{"formula": "Al2CuAg", "sg": "P6_3mc", "case": "on the lattice of IrCuAl2", "xc": "HSE12s", "computed band gap [eV]": 0.00}
{"formula": "La3N2Cl", "sg": "P6_3/mmc", "xc": "DFT-r2SCAN", "resistivity times mean free path along worst axis [×10⁻¹⁶ Ω m²]": 363}
{"formula": "FeNF2", "sg": "C2/m", "case": "(100) surface plane, 2 F termination above 2 Fe, from the bulk band edges", "xc": "r2SCAN+U+rVV10", "surface electron affinity [eV]": 3.03}
{"formula": "NiSi/Si(001) stack, with segregated Er", "xc": "DFT-r2SCAN", "interface energy [J/m²]": 0.95}
{"formula": "ordered PtSe1.5Te0.5", "sg": "P2_1/m", "case": "two-dimensional crystal, 2 layers", "xc": "rVV10", "cleavage energy [J/m2]": 0.63}
{"formula": "TaZrSi", "sg": "Pnma", "xc": "DFT-r2SCAN", "logarithmic mean energy of the phonons that couple in r2SCAN [meV]": 20.6, "product of λ and the phonons' mean square energy in r2SCAN [meV²]": 198}
{"formula": "Cu2Pt6Ni", "sg": "Fmmm", "xc": "DFT-r2SCAN", "states at Fermi level with spin-orbit coupling [per eV per atom]": 0.86, "cohesive energy with spin-orbit coupling [eV/atom]": 4.91}
{"formula": "RhNaTeO6", "sg": "P-31c", "xc": "DFT-r2SCAN", "mean spins with what they induce (Rh) [μB]": 1.99}
{"formula": "Ca2LaTaO6", "sg": "P21", "xc": "DFT-r2SCAN", "formation energy [eV/atom]": -3.45}
{"formula": "Al2SiSe", "sg": "I-42d", "case": "positive charge carriers (holes)", "xc": "HSE06 with spin–orbit coupling", "Seebeck coefficient at 300 K (doping 1e+18 per cm³) [μV/K]": 614, "Seebeck coefficient at 300 K (doping 1e+19 per cm³) [μV/K]": 417, "Seebeck coefficient at 300 K (doping 1e+20 per cm³) [μV/K]": 228, "Seebeck coefficient at 300 K (doping 1e+21 per cm³) [μV/K]": 81}
{"formula": "PuCaNaBr6", "sg": "P-31c", "xc": "r2SCAN+U", "sizes of spin moments (with spin-orbit coupling, Pu) [μB]": 4.65, "net spin moment (with spin-orbit coupling) [μB per formula unit]": 4.86}
{"formula": "Sn2Zn3CdO8", "sg": "R-3m", "case": "neutral zinc monovacancy (V_Zn), 28-atom cell", "xc": "DFT-r2SCAN", "net spin moment of the cell [μB]": 2, "largest spin moment on one atom [μB]": 0.212}
{"formula": "C12H14CuF3O2", "sg": "P-1", "xc": "r2SCAN+rVV10", "mean Bader charge (Cu) [e]": 0.81, "mean Bader charge (H) [e]": 0.05, "mean Bader charge (C) [e]": 0.25, "mean Bader charge (O) [e]": -1.20, "mean Bader charge (F) [e]": -0.68}
{"formula": "β-Cu5O8Se2Cl2", "xc": "r2SCAN shifted to the HSE06 gap", "onset of direct absorption at 1 per μm [eV]": 2.98, "computed onset above band gap [eV]": 0.01, "onset of direct absorption at 10 per μm [eV]": 3.23, "direct absorption at 589 nm [per μm]": 0.00, "efficiency of an ideal solar cell 0.5 μm thick by direct absorption [%]": 4.8}
{"formula": "α-WLa2O6", "xc": "DFT-r2SCAN", "largest shear thickness coupling k2 [%]": 0.6, "largest clamped film e31f [C/m²]": 0.51, "largest harvesting figure [GPa]": 1.2}
{"formula": "NbZr2C3", "sg": "Fddd", "xc": "DFT-r2SCAN", "formation energy [eV/atom]": -0.90}
{"formula": "CuCd2(PO4)2", "sg": "P-1", "xc": "DFT-r2SCAN", "net magnetic moment [μB/atom]": 0.00}
{"formula": "TaHf4N4", "sg": "I4/m", "xc": "DFT-r2SCAN", "colour CIELAB (L*)": 82, "colour CIELAB (a*)": -2, "colour CIELAB (b*)": 5, "colour CIELAB (C*)": 5}
{"formula": "TeO2", "sg": "P2_12_12_1", "measured": "TeO2 (phase not stated): refractive index 2.35 (visible)", "xc": "HSE06+BSE", "refractive index at 589 nm with excitons": 2.416}
{"formula": "NH4Al(CO3)(OH)2", "sg": "Pnma", "xc": "r2SCAN+rVV10", "elastic constant (C11) [GPa]": 177, "elastic constant (C12) [GPa]": 20.2, "elastic constant (C13) [GPa]": 34.1, "elastic constant (C22) [GPa]": 47.7, "elastic constant (C23) [GPa]": 43.6, "elastic constant (C33) [GPa]": 97.2}
{"formula": "Ca3RhCu3", "sg": "C2/m", "xc": "DFT-r2SCAN", "states at the Fermi level per eV per atom of its element (Ca 3d)": 0.28, "states at the Fermi level per eV per atom of its element (Rh 4d)": 0.46, "states at the Fermi level per eV per atom of its element (Cu 3d)": 0.073}
{"formula": "Al4NiCe", "sg": "Cmcm", "xc": "DFT-r2SCAN", "electrons per atom (filled shells, Ce 5d)": 2.7, "band centre from the Fermi level (filled shells, Ce 5d) [eV]": -2.54, "electrons per atom (filled shells, Ce 4f)": 1.1, "band centre from the Fermi level (filled shells, Ce 4f) [eV]": -0.43, "electrons per atom (filled shells, Ni 3d)": 8.9, "band centre from the Fermi level (filled shells, Ni 3d) [eV]": -2.57}
{"formula": "geigerite Mn5(HAsO4)2(AsO4)2·10H2O", "xc": "r2SCAN+U", "hole mass (at 5° from a) [m_e]": 1.2, "hole mass (at 10° from the normal to the ab plane) [m_e]": 7.5}
{"formula": "Ba3Sb2S7", "sg": "C2/c", "case": "at 300 K", "xc": "r2SCAN+rVV10", "median free path (heat carriers) [nm]": 40, "median speed (heat carriers) [km/s]": 1.8, "median lifetime (heat carriers) [ps]": 16}